First-principles data

Formula	Symmetry	lab value	Functional	Result
BiSbTe3	P2/m	BiSbTe3 (R-3m): thermal conductivity = 1 W/(m K) (lattice part, p-type)	Boltzmann equation in r2SCAN+rVV10	relative coherence contribution to the lattice thermal conductivity at room temperature (BTE, r2SCAN) 10.00 %; lattice thermal conductivity anisotropy ratio κ_max/κ_min at room temperature (BTE, r2SCAN) 3.59; lowest directional κL at room temperature (r2SCAN, phonon BTE) 0.52 W/(m K); mean relative phonon linewidth at room temperature (BTE, r2SCAN) 2.90 %; mean κ_lat at room temperature obtained by solving the phonon Boltzmann equation with r2SCAN force constants 1.39 W/(m K)
spinel Sc2MgTe4	-	-	Boltzmann equation in r2SCAN	relative coherence contribution to the lattice thermal conductivity at room temperature (BTE, r2SCAN) 3.88 %; lattice thermal conductivity anisotropy ratio κ_max/κ_min at room temperature (BTE, r2SCAN) 1.00; lowest directional κL at room temperature (r2SCAN, phonon BTE) 4.05 W/(m K); mean relative phonon linewidth at room temperature (BTE, r2SCAN) 1.43 %; κl,avg at room temperature (r²SCAN) 4.05 W/(m K)
rhombohedral MoF3	R-3c, no. 167	-	Boltzmann equation in r2SCAN	relative coherence contribution to the lattice thermal conductivity at room temperature (BTE, r2SCAN) 5.49 %; mean relative phonon linewidth at room temperature (BTE, r2SCAN) 2.65 %
YTa3O9	P21/m	-	Boltzmann equation in r2SCAN	relative coherence contribution to the lattice thermal conductivity at room temperature (BTE, r2SCAN) 10.06 %; lattice thermal conductivity anisotropy ratio κ_max/κ_min at room temperature (BTE, r2SCAN) 1.86; lowest directional κL at room temperature (r2SCAN, phonon BTE) 4.40 W/(m K); mean relative phonon linewidth at room temperature (r2SCAN) 2.2 %; κl,avg at room temperature (r²SCAN) 5.87 W/(m K)